Cr2CoAl3 (P4/mmm); MVS (remark: not the ground state); magnetic moment per formula unit 6.84 μB
WFe (Pm-3m, #221); DFT (r2SCAN); magnetic moment per formula unit 1.95 μB
BaCu3Ru4O12 (Im-3, #204); DFT-PBEsol; magnetic moment per formula unit 0.00 μB
PtPb2 (I4/mcm); DFT (r2SCAN); magnetic moment per formula unit 0.00 μB
HfTa5Al2 (P-4m2); DFT (r2SCAN); magnetic moment per formula unit 0.00 μB
TlCuZn2Te4 (I-42m, #121); r2SCAN+rVV10; magnetic moment per formula unit 0.00 μB
YZrFe4Si4 (P4/mmm); DFT (r2SCAN); magnetic moment per formula unit 10.08 μB
Rb2NaCuBr5 (Cmc2_1, #36); r2SCAN+U+rVV10; magnetic moment per formula unit 1.00 μB
Sc2Ni2B3C2 (I4/mmm); DFT (r2SCAN); magnetic moment per formula unit 0.00 μB
inverse Heusler Fe2CoAl; DFT-PBEsol; magnetic moment per formula unit 4.84 μB
Ba4FeCoO6 (C2/m, #12); r2SCAN+rVV10 (remark: another spin order may be lower); magnetic moment per formula unit 5.00 μB
Cu2InAlS4 (I-4); DFT (r2SCAN); magnetic moment per formula unit 0.00 μB
cubic lanthana; r2SCAN+rVV10; magnetic moment per formula unit 0.00 μB
Tb3Pt2In3 (P-62m); DFT (r2SCAN) (remark: 4f moments left out); magnetic moment per formula unit 0.00 μB
Sr7Ru3O13 (P4/mmm, #123); DFT (r2SCAN) (remark: the magnetic order is undecided); magnetic moment per formula unit 6.00 μB
Li12Mo6O23Se (P1, #1); hybrid DFT (HSE06); magnetic moment per formula unit 0.00 μB